When lithium niobate-structured LiNbO3(11−20) covered by Pt(111) is calculated with r²SCAN+rVV10 with HSE06 band edges, the n-type barrier height is 1.58 eV.
We ran r2SCAN on Te impurity on the N site at the Pt(311)/GaN(10-10) interface (2.02×10¹⁴ atoms/cm²) (remark: a lone dopant may differ; an idealized interface; this method failed its lab check on Si and Ge) and found that its n-type SBH is 1.16 eV and its Schottky barrier height for holes is 1.20 eV.
We ran r²SCAN+rVV10 with HSE06 band edges on the V3S(100) (I-42m)/AlSb(110) (F-43m) interface (remark: this method failed a lab check: a barrier's change between two metals on one substrate) and found that its n-type barrier height is 0.76 eV and its p-type barrier height is 0.79 eV.
When the ZnO(10-10)–YAs interface is calculated with r²SCAN with HSE06 band edges (remark: this method failed its lab check), the n-type barrier height is -0.18 eV and the p-type barrier height is 2.68 eV.
We ran r²SCAN with HSE06 band edges on the c-BN(110)–Nb2AlC interface (remark: this method failed its lab check) and found that its n-type barrier height is 3.09 eV and its p-type barrier height is 2.70 eV.
We ran HSE06 on As in place of Si at the interface of Y3Si5(0001) on Si(111) (1.3×10¹⁴ per cm²) (remark: a lone dopant may differ; an idealized interface; the same calculation in r2SCAN failed its lab check) and found that its n-type SBH is 0.18 eV and its Schottky barrier height for holes is 0.97 eV.
When the MoN(10-10) (P6_3mc)/NaLuS2(10-14) (R-3m) interface is calculated with r²SCAN+rVV10 with HSE06 band edges (remark: this method failed a lab check: a barrier's change between two metals on one substrate), the n-type barrier height is 0.84 eV and the p-type barrier height is 2.41 eV.
We ran r²SCAN with hybrid band edges on a film of amorphous Y0.9Ta0.1O1.6 on GaN (remark: a learned potential made the glass; this method failed a lab check: barrier for electrons) and found that its barrier height for electrons going from GaN to Y0.9Ta0.1O1.6 is 1.385 eV.
When an AuAl2(111) contact to ML α-In2Se3 (tetrahedral In down) is calculated with r²SCAN+rVV10 with HSE06 band edges (remark: this method failed a lab check: a barrier's change between two contacts, against spectra), the n-type barrier height is 0.152 eV and the p-type barrier height is 1.39 eV.
When the SiGe(001)–Nb3Au2 interface is calculated with r²SCAN with HSE06 band edges (remark: this method failed its lab check), the n-type barrier height is 0.50 eV and the p-type barrier height is 0.53 eV.
We ran r²SCAN with HSE06 band edges on the O-terminated diamond(110)–Mo interface (remark: this method failed its lab check) and found that its n-type barrier height is 3.25 eV and its p-type barrier height is 2.05 eV.
We ran r²SCAN+rVV10 with HSE06 band edges on the Hf3Si2(111) (P4/mbm)/GaN(10-10) (P6_3mc) interface (remark: this method failed a lab check: a barrier's change between two metals on one substrate) and found that its n-type barrier height is 0.79 eV and its p-type barrier height is 2.41 eV.
We ran r²SCAN+rVV10 with HSE06 band edges on the Cr(111) (Im-3m)/Ba4As2O(001) (I4/mmm) interface (remark: this method failed a lab check: a barrier's change between two metals on one substrate) and found that its n-type barrier height is -0.03 eV and its p-type barrier height is 1.16 eV.
We ran r²SCAN+rVV10 with HSE06 band edges on Pm-3m SrHg(110) on P31c Si3N4(10-10) (remark: this method failed a lab check: a barrier's change between two metals on one substrate) and found that its n-type barrier height is 3.12 eV and its p-type barrier height is 3.02 eV.
When the LaPb3(111) (Pm-3m)/Li2S(111) (Fm-3m) interface is calculated with r²SCAN+rVV10 with HSE06 band edges (remark: this method failed a lab check: a barrier's change between two metals on one substrate), the n-type barrier height is 1.78 eV and the p-type barrier height is 2.54 eV.
We ran r²SCAN+rVV10 with HSE06 band edges on the LuMg(100) (Pm-3m)/Ba2SnO4(001) (I4/mmm) interface (remark: this method failed a lab check: a barrier's change between two metals on one substrate) and found that its n-type barrier height is 0.131 eV and its p-type barrier height is 4.29 eV.
When the GaN(10-10)–CaGe interface is calculated with r²SCAN with HSE06 band edges (remark: this method failed its lab check), the n-type barrier height is 0.63 eV and the p-type barrier height is 2.53 eV.
We ran r²SCAN+rVV10 with HSE06 band edges on the Ti(10-10) (P6_3/mmc)/BaHfN2(001) (P4/nmm) interface (remark: this method failed a lab check: a barrier's change between two metals on one substrate) and found that its n-type barrier height is 0.0847 eV and its p-type barrier height is 2.06 eV.
When the BP(001)–Nb3Pt interface is calculated with r²SCAN with HSE06 band edges (remark: this method failed its lab check), the n-type barrier height is 0.87 eV and the p-type barrier height is 1.08 eV.
When the β-Ga2O3(100)–Hf3Rh5 interface is calculated with r²SCAN with HSE06 band edges (remark: this method failed its lab check), the n-type barrier height is 0.32 eV and the p-type barrier height is 3.86 eV.
When ZrO2(001) (baddeleyite type) covered by Pt(111) is calculated with r²SCAN+rVV10 with HSE06 band edges, the n-type barrier height is 1.91 eV.